Calculated properties

- AcLaTl2SeS3 (space group Pm): LAK (remark: doubtful) conduction-band effective mass 0.95 mₑ
- Zr₂Cu₂Sn (space group Cmmm): r²SCAN compression modulus 122 GPa
- Pt₃In₄ (space group R3̄m): r²SCAN distance between the nearest platinum and indium atoms 2.69 angstrom, shortest Pt–Pt distance 2.77 angstrom
- Ni3Pt5 (space group P4/mmm), (100) surface, ending in half a plane of Ni2Pt2 over NiPt3: r²SCAN local magnetic moment of the topmost Ni atoms 1.12 Bohr magnetons, local magnetic moment of the topmost Pt atoms 0.15 Bohr magnetons
- LiTl₂SbO₆ (space group R3): r2SCAN + SOC valence-band spin splitting 0.00 meV, conduction-band spin splitting Δ_c 0.00 meV, conduction band spin splitting parameter α_c 0.07 eV Å
- MgCdSi₂P₄ (space group I4̄), Si vacancy, site 2d at 0 0.5 0.75, in the growth that favours it most: r2SCAN with HSE06 band edges (remark: further charges may be stable) formation energy (charge +2, Fermi level at VBM) 0.69 eV, formation energy (charge +1, Fermi level at VBM) 1.53 eV, formation energy (charge 0, Fermi level at VBM) 2.46 eV, formation energy (charge -1, Fermi level at VBM) 4.48 eV, formation energy (charge -2, Fermi level at VBM) 6.70 eV, formation energy (charge -3, Fermi level at VBM) 8.51 eV
- RbLiUCl₅ (space group C2/c): r2SCAN+U fully spin-polarised energy range at the top of the valence band 3.21 eV, E_CBM(opposite spin) − E_CBM 0.48 eV
- LaSc5 (space group Cm): r²SCAN Drude plasma energy ħΩ_p 1.50 eV, RMS Fermi velocity 1.49 ×10⁵ m/s, ρ_0 × λ 34.9 ×10⁻¹⁶ Ω m², lowest plasma frequency ω_p 1.18 eV, largest principal value of ω_p 1.82 eV, resistivity–mean free path product along the best axis 24.6 ×10⁻¹⁶ Ω m²